Simulation summary

With PBEsol, with HSE06's band energies, we obtain for zinc-blende BeTe an acoustic-phonon share of the inverse hole mobility 1/μh (nearest 5%) of 35 %, a momentum relaxation time τm for holes of 160 fs, a hole mobility μh along the most favorable axis, calculated with full matrix elements of 780 cm²/(V s), an absolute value of the Seebeck coefficient S at p = 10¹⁸ cm⁻³ (p-type, same model) of 370 μV/K, a HSE06 valence-band density-of-states mass of 0.60 m₀ and a weighted hole mobility μ(m*_DOS/me)^(3/2) of 360 cm²/(V s).
Calculations on MgCdSi₂P₄ (space group I4̄) with PBEsol, with HSE06's band energies yield an acoustic-phonon share of the inverse hole mobility 1/μh (nearest 5%) of 10 %, a momentum relaxation time τm for holes of 59 fs, a c-axis hole mobility (tetragonal, trigonal or hexagonal crystal) of 230 cm²/(V s), a hole mobility μh along the most favorable axis, calculated with full matrix elements of 230 cm²/(V s), an absolute value of the Seebeck coefficient S at p = 10¹⁸ cm⁻³ (p-type, same model) of 380 μV/K and a HSE06 valence-band density-of-states mass of 0.57 m₀.